{"compound": "CaMnZnP", "space_group": "P4/nmm", "method": "DFT-r2SCAN", "ΔE_hull [meV/atom]": 138, "atomisation energy per atom [eV per atom]": 3.18, "N(E_F) [per eV per atom]": 0.47, "band-structure Sommerfeld coefficient γ_band [mJ/(mol K²)]": 4.48, "calculated density [g cm⁻³]": 3.96}
{"compound": "NiPd2As2", "space_group": "Ibam", "method": "DFT-r2SCAN", "ΔE_hull [meV/atom]": 0.0, "atomisation energy per atom [eV per atom]": 4.10, "N(E_F) [per eV per atom]": 0.39, "band-structure Sommerfeld coefficient γ_band [mJ/(mol K²)]": 4.60, "calculated density [g cm⁻³]": 9.12}
{"compound": "ScCu3Zn2", "space_group": "P63/mmc", "method": "DFT-r2SCAN", "ΔE_hull [meV/atom]": 52, "atomisation energy per atom [eV per atom]": 3.31, "N(E_F) [per eV per atom]": 0.50, "band-structure Sommerfeld coefficient γ_band [mJ/(mol K²)]": 7.08, "calculated density [g cm⁻³]": 7.14}
{"compound": "Fe2AlGe", "space_group": "Fm-3m", "method": "DFT-r2SCAN", "ΔE_hull [meV/atom]": 198, "atomisation energy per atom [eV per atom]": 4.17, "N(E_F) [per eV per atom]": 0.56, "band-structure Sommerfeld coefficient γ_band [mJ/(mol K²)]": 5.28, "calculated density [g cm⁻³]": 7.49}
{"compound": "La5CoSn", "space_group": "P4/mmm", "method": "DFT-r2SCAN", "ΔE_hull [meV/atom]": 74, "atomisation energy per atom [eV per atom]": 4.23, "N(E_F) [per eV per atom]": 0.87, "band-structure Sommerfeld coefficient γ_band [mJ/(mol K²)]": 14.42, "calculated density [g cm⁻³]": 6.86, "E_form (SOC) [eV per atom]": -0.282}
{"compound": "Ti2NbS6", "space_group": "C2/m", "method": "r2SCAN+rVV10", "ΔE_hull [meV/atom]": 25, "atomisation energy per atom [eV per atom]": 5.29, "N(E_F) [per eV per atom]": 0.34, "band-structure Sommerfeld coefficient γ_band [mJ/(mol K²)]": 7.29, "calculated density [g cm⁻³]": 3.54}
{"compound": "Y6Rh5Ir", "space_group": "Cmmm", "method": "DFT-r2SCAN", "ΔE_hull [meV/atom]": 1, "atomisation energy per atom [eV per atom]": 5.80, "N(E_F) [per eV per atom]": 0.38, "band-structure Sommerfeld coefficient γ_band [mJ/(mol K²)]": 10.8, "calculated density [g cm⁻³]": 8.61, "E_form (SOC) [eV per atom]": -0.873}
{"compound": "Ti3VC4", "space_group": "Cmmm", "method": "DFT-r2SCAN", "ΔE_hull [meV/atom]": 14, "atomisation energy per atom [eV per atom]": 7.02, "N(E_F) [per eV per atom]": 0.29, "band-structure Sommerfeld coefficient γ_band [mJ/(mol K²)]": 5.44, "calculated density [g cm⁻³]": 5.14}
{"compound": "Ba12Ir2Au5", "space_group": "C2/m", "method": "DFT-r2SCAN", "ΔE_hull [meV/atom]": 22, "atomisation energy per atom [eV per atom]": 3.44, "N(E_F) [per eV per atom]": 0.61, "band-structure Sommerfeld coefficient γ_band [mJ/(mol K²)]": 27.4, "calculated density [g cm⁻³]": 6.24, "E_form (SOC) [eV per atom]": -0.488}
{"compound": "Sr3In6Sn5", "space_group": "Pmmn", "method": "DFT-r2SCAN", "ΔE_hull [meV/atom]": 65, "atomisation energy per atom [eV per atom]": 2.93, "N(E_F) [per eV per atom]": 0.35, "band-structure Sommerfeld coefficient γ_band [mJ/(mol K²)]": 11.5, "calculated density [g cm⁻³]": 6.07, "E_form (SOC) [eV per atom]": -0.354}
{"compound": "Ce5NpN6", "space_group": "C2/m", "method": "DFT-r2SCAN", "ΔE_hull [meV/atom]": 0.0, "atomisation energy per atom [eV per atom]": 6.10, "N(E_F) [per eV per atom]": 0.79, "band-structure Sommerfeld coefficient γ_band [mJ/(mol K²)]": 22.4, "calculated density [g cm⁻³]": 8.75, "E_form (SOC) [eV per atom]": -1.686}
{"compound": "Ni4CuGa3", "space_group": "P4/mmm", "method": "DFT-r2SCAN", "ΔE_hull [meV/atom]": 28, "atomisation energy per atom [eV per atom]": 4.18, "N(E_F) [per eV per atom]": 0.57, "band-structure Sommerfeld coefficient γ_band [mJ/(mol K²)]": 10.80, "calculated density [g cm⁻³]": 9.05}
{"compound": "NiPd14In", "space_group": "Amm2", "method": "DFT-r2SCAN", "ΔE_hull [meV/atom]": 44, "atomisation energy per atom [eV per atom]": 4.12, "N(E_F) [per eV per atom]": 1.12, "band-structure Sommerfeld coefficient γ_band [mJ/(mol K²)]": 42.2, "calculated density [g cm⁻³]": 11.5}
{"compound": "LaAu2Sn", "space_group": "Fm-3m", "method": "DFT-r2SCAN", "ΔE_hull [meV/atom]": 42, "atomisation energy per atom [eV per atom]": 4.25, "N(E_F) [per eV per atom]": 0.38, "band-structure Sommerfeld coefficient γ_band [mJ/(mol K²)]": 3.60, "calculated density [g cm⁻³]": 11.48, "E_form (SOC) [eV per atom]": -0.730}
{"compound": "Mn2Pd3Pt4", "space_group": "C2/m", "method": "DFT-r2SCAN", "ΔE_hull [meV/atom]": 25, "atomisation energy per atom [eV per atom]": 5.00, "N(E_F) [per eV per atom]": 0.72, "band-structure Sommerfeld coefficient γ_band [mJ/(mol K²)]": 15.39, "calculated density [g cm⁻³]": 14.92, "E_form (SOC) [eV per atom]": -0.382}
{"compound": "Na3Sc3CrSe8", "space_group": "R-3m", "method": "DFT-r2SCAN", "ΔE_hull [meV/atom]": 50, "atomisation energy per atom [eV per atom]": 4.16, "N(E_F) [per eV per atom]": 0.24, "band-structure Sommerfeld coefficient γ_band [mJ/(mol K²)]": 8.5, "calculated density [g cm⁻³]": 4.14}